Computed values

## RuSi (space group F-43m, No. 216)
PET-OMAD-S (machine-learned potential) results
conventional cell volume (Z = 4): 145.1 Å³

## FePt2 (space group I4/mmm)
PBE results
cell volume V (Z = 2): 87.21 Å³
volume per atom: 14.54 Å³

## Al3Ga (space group C2/m, No. 12)
HSE06 results
unit cell volume: 132.8 Å³
number of formula units Z: 2

## CoGaHfPd (space group F-43m, No. 216)
rMS-RPBEl results
volume of the conventional unit cell (Z = 4): 242.7 Å³

## Cs5CuSb2 (space group R-3m, No. 166)
HSE06 results
cell volume (hexagonal axes, 24 atoms): 1093 Å³

## CaCrO4 (space group I4_1/amd, No. 141)
PBEsol results
cell volume: 324.8 Å³
number of atoms in the cell: 24

## Hg2GeSiAs4 (space group I-4)
r²SCAN+rVV10 results
volume of the conventional unit cell: 390.4 Å³
number of atoms in the cell: 16
volume per atom: 24.40 Å³

## Cl2O3Pt2 (space group I4_1, No. 80)
r2SCAN results
volume of the conventional unit cell: 1878 Å³
number of atoms in the cell: 112

## O9Ti3Y2 (space group Pnma, No. 62)
r2SCAN results
unit cell volume: 656.3 Å³
number of formula units Z: 4

## SeZn
PBEsol results
unit cell volume: 178.8 Å³
number of atoms in the cell: 8
volume per atom: 22.35 Å³

## Br7Ca2Cl (space group P1, No. 1)
PET-MAD-S 1.6 (machine-learned potential) results
cell volume V: 310.3 Å³
number of formula units Z: 1

## MgZnSnO4 (space group P4122)
r²SCAN+rVV10 results
unit-cell volume (Z = 4): 318.1 Å³

## Al2As2InSb (space group Pm, No. 6)
SevenNet-0+D3(BJ) (machine-learned potential) results
cell volume V: 315.2 Å³
number of atoms in the cell: 12

## AsAuSr (space group P6_3/mmc, No. 194)
r2SCAN results
unit cell volume (Z = 2): 148.7 Å³

## PtS2 (space group R-3m, No. 166)
GFN1-xTB (tight binding) results
remark: doubtful: it relaxed to a cell whose proportions differ from the given one's by over 8%
cell volume V (hexagonal axes, Z = 6): 306.8 Å³
volume per atom: 17.04 Å³

## As3Be2PSi2 (space group C2, No. 5)
r²SCAN+rVV10 results
unit cell volume: 291.5 Å³
number of formula units Z: 2
volume per atom: 18.22 Å³